Computed values

Q: What does HSE give for a C-on-Al antisite defect in ScAl3C3 (P63/mmc) (on the 2c lattice site with fractional coordinates 1/3, 2/3, 0.25) (remark: further charges may be stable)?
A: The charge-state transition level (+/0) referenced to the VBM is 0.74 eV and the charge-state transition level (+/0) under the CBM is 0.00 eV.